Calculated properties

LiBCl4 (#82) / r2SCAN+rVV10 / cell volume 265.4 Å³ / number of formula units Z 2 / volume per atom 22.12 Å³
HClO (R-3) / r2SCAN+D4 / cell volume (hexagonal axes) 1135 Å³ / number of formula units Z 18 / volume per atom 21.02 Å³
C10H10I2N2Pd (#12) / rVV10 (remark: doubtful: the cell isn't fully relaxed) / cell volume (50 atoms) 634.7 Å³ / volume per atom 12.69 Å³
Sr2CuF6 (#64) / r²SCAN / cell volume 480.6 Å³ / number of atoms in the cell 36
Tl2Cu2ZrSe4 (C2/m) / PBEsol / cell volume (18 atoms) 404.4 Å³
C15 LaOs2 (#227) / r²SCAN / cell volume (Z = 8) 460.8 Å³
GaAlP2 (P-4m2) / PBEsol / cell volume (4 atoms) 81.03 Å³ / volume per atom 20.26 Å³
MnO2 (I4/m) / r2SCAN+rVV10 / cell volume (24 atoms) 265.0 Å³
Mg4La2PdPt (#38) / SOGGA / cell volume (16 atoms) 364.2 Å³
PdPtGe2Se2 (#4) / r2SCAN+rVV10 / cell volume 221.0 Å³ / number of formula units Z 2 / volume per atom 18.42 Å³
CdNiPtO4 (#91) / r2SCAN+U / cell volume 339.1 Å³ / number of atoms in the cell 28
RbTlBr3 (#12) / r2SCAN+rVV10 / cell volume 1330 Å³ / number of atoms in the cell 40 / volume per atom 33.25 Å³
In2Sn5 (#166) / r²SCAN / cell volume (hexagonal axes) 573.0 Å³ / number of formula units Z 3
Ti3Sn (#221) / r²SCAN / cell volume 71.83 Å³ / number of atoms in the cell 4
MoRu7 (Cmm2) / PET-OMat-S (machine-learned potential) / cell volume 223.6 Å³ / number of formula units Z 2 / volume per atom 13.98 Å³
La2ZnP4 (#4) / HSE06 / cell volume (Z = 2) 311.5 Å³